Simulation summary

[r2SCAN meta-GGA] Zr5Al4 (P6_3/mcm, no. 193): unit cell volume = 357.3 Å³, number of formula units Z = 2
[r2SCAN meta-GGA] YAgGe2 (P2_1/m, no. 11): cell volume (8 atoms) = 162.8 Å³, volume per atom = 20.35 Å³
[r2SCAN meta-GGA] Tl3OI (Pm-3m): volume of the conventional unit cell (Z = 1) = 151.1 Å³, volume per atom = 30.22 Å³
[r2SCAN meta-GGA] Hf2TcFe (Fm-3m, no. 225): unit-cell volume = 259.8 Å³, number of formula units Z = 4, volume per atom = 16.24 Å³
[PET-OMat-S+D3(BJ) (machine-learned potential)] Cd4HgTeSe4 (Cm, no. 8): volume of the conventional unit cell = 599.8 Å³, number of atoms in the cell = 20
[PET-MAD-S 1.6 (machine-learned potential)] Ag3AuTeSe (R3, no. 146): volume of the unit cell (hexagonal axes) = 435.2 Å³, number of formula units Z = 3, volume per atom = 24.18 Å³
[DFT (PBE)] K2WF4Cl2 (P4/mmm): volume of the conventional unit cell = 198.7 Å³, number of formula units Z = 1, volume per atom = 22.08 Å³
[rVV10] Ge3Cl8 (P2_1/c, no. 14): unit cell volume (22 atoms) = 542.1 Å³
[PET-MAD-S 1.6 (machine-learned potential)] Y4Rh3Pt (P4/mmm): conventional cell volume (8 atoms) = 161.9 Å³
[rVV10] SiGe (P3m1, no. 156): cell volume = 133.8 Å³, number of formula units Z = 3
[DFT (PBEsol)] Rh2NiGe (Fm-3m, no. 225): conventional cell volume (16 atoms) = 204.3 Å³
[PET-MAD-S 1.6+D3(BJ) (machine-learned potential)] InSbSeTe2 (R3m, no. 160): conventional cell volume (hexagonal axes) = 445.5 Å³, number of atoms in the cell = 15, volume per atom = 29.70 Å³